crystal & symmetry & theory & remark & result \\
\hline
tetragonal ordered In$_{0.75}$Ga$_{0.25}$Te & I$\bar{4}$2m, #121 & r²SCAN+rVV10 & - & interband absorption onset energy 1.00 eV; solar absorptivity of the opaque material 58 %; T$_{lum}$ (film thickness 10 nm) 26 %; spectral extent of optical hyperbolicity 0.00 eV; mean imaginary part of the interband dielectric function from 800 to 2500 nm 1.5 \\
melt-quenched amorphous B–C (5 at.% B and 95 at.% C, mass density 3.021 g cm⁻³) & - & r²SCAN+rVV10 & a learned potential made the glass & P 0.8 GPa \\